DFT results

r²SCAN gives the Na-Mg-Bi compound NaMgBi [F-43m, #216] a unit cell volume (Z = 4) of 355.1 Å³.
PET-OMAD-S (machine-learned potential) gives TiNbCN [R3m, #160] a unit cell volume (hexagonal axes) of 122.5 Å³, a number of formula units Z of 3 and a volume per atom of 10.21 Å³.
MACE-MPA-0 (machine-learned potential) gives CsV2P2 (cesium vanadium phosphide) [I4/mmm, #139] a unit cell volume (10 atoms) of 224.2 Å³.
r²SCAN predicts that RhSi2 [Fm-3m] has a unit cell volume of 179.7 Å³ and a number of atoms in the cell of 12.
r²SCAN gives the Y-Cu-Sn compound YCuSn [P6_3/mmc, #194] a unit cell volume of 131.2 Å³ and a number of atoms in the cell of 6.
r²SCAN predicts that Pb3O4 (lead oxide) [Pbam, #55] has a unit cell volume (14 atoms) of 238.4 Å³.
HSE12 gives the W-Zn-Cd-In compound W3Zn2CdIn6 [Fmmm, #69] a unit cell volume of 879.1 Å³ and a number of atoms in the cell of 48.
r²SCAN predicts that Zn4SSe2Te [I-42m, #121] has a unit cell volume of 371.6 Å³ and a number of atoms in the cell of 16.
GGA-PBEsol predicts that Ti3Cu2Al [P4/mmm] has a unit cell volume of 86.49 Å³ and a number of formula units Z of 1.
LDA gives CsNaAu2 [P4/mmm] a unit cell volume of 103.1 Å³ and a number of atoms in the cell of 4.
r2SCAN+U gives Mn23SnF48 (manganese tin fluoride) [P1, #1] a unit cell volume of 940.3 Å³ and a number of atoms in the cell of 72.
SevenNet-l3i5 (machine-learned potential) gives CsGaS2-mC16 a unit cell volume of 530.3 Å³ and a number of formula units Z of 4.
LDA gives InS (indium sulfide) [P6_3/mmc, #194] a unit cell volume (Z = 4) of 201.4 Å³.
GGA-PBEsol gives TaMoGe2Si2 [Amm2, #38] a unit cell volume (Z = 2) of 175.2 Å³.
PET-OMat-S (machine-learned potential) predicts that MnSe2 (manganese selenide) [Pnma, #62] has a unit cell volume (12 atoms) of 246.7 Å³.
r²SCAN predicts that YThGe2 (yttrium thorium germanide) [Cmcm, #63] has a unit cell volume of 411.4 Å³ and a number of formula units Z of 4.
r2SCAN+rVV10 gives TaWSe4 (tantalum tungsten selenide) [P-6m2, #187] a unit cell volume of 129.0 Å³ and a number of formula units Z of 1.
GGA-PBEsol gives the Ag-Pd-Ni compound Ag3PdNi [P2/m, #10] a unit cell volume (10 atoms) of 149.5 Å³.
LDA gives VSiC2 [P3m1, #156] a unit cell volume (8 atoms) of 84.91 Å³.
HSE06 gives KTlCl2 (potassium thallium chloride) [R3m, #160] a unit cell volume (hexagonal axes, 12 atoms) of 398.2 Å³.
HSE06 predicts that AuAlSe2 (gold aluminum selenide) [I-42d, #122] has a unit cell volume of 387.6 Å³, a number of atoms in the cell of 16 and a volume per atom of 24.23 Å³.
SevenNet-l3i5+D3(BJ) (machine-learned potential) predicts that Pb3SnTi2O9 [Cm] has a unit cell volume of 392.0 Å³, a number of atoms in the cell of 30 and a volume per atom of 13.07 Å³.
HSE06 predicts that Mn3CuN [P-4m2] has a unit cell volume (Z = 1) of 65.67 Å³ and a volume per atom of 13.13 Å³.
GGA-PBEsol predicts that TaNb5P6 (tantalum niobium phosphide) [P-6, #174] has a unit cell volume of 211.1 Å³ and a number of formula units Z of 1.
GGA-PBEsol predicts that Mo2TaWN2 (molybdenum tantalum tungsten nitride) [P4mm, #99] has a unit cell volume of 71.64 Å³ and a number of formula units Z of 1.
PET-OMAD-S (machine-learned potential) predicts that spinel Y2CdSe4 [Fd-3m, #227] has a unit cell volume of 1566 Å³ and a number of formula units Z of 8.
GGA-PBEsol gives the Ni-Sn compound NiSn2 [Fm-3m, #225] a unit cell volume of 237.7 Å³ and a number of formula units Z of 4.
GGA-PBEsol predicts that FeAlSe3 [Cmc21] has a unit cell volume of 370.3 Å³ and a number of formula units Z of 4.
MACE-MPA-0 (machine-learned potential) predicts that Lu2Pt8GaSb (lutetium platinum gallium antimonide) [R3m, #160] has a unit cell volume (hexagonal axes) of 657.6 Å³ and a number of atoms in the cell of 36.
MACE-MPA-0 (machine-learned potential) gives GaAl4Sb5 [I-4] a unit cell volume of 597.9 Å³ and a number of atoms in the cell of 20.
rev-vdW-DF2 predicts that VWSe2Te2 [P-6m2, #187] has a unit cell volume (Z = 1) of 135.0 Å³.
GGA-PBE predicts that Hf3VCN3 [I4mm, #107] (remark: doubtful) has a unit cell volume of 182.6 Å³ and a number of atoms in the cell of 16.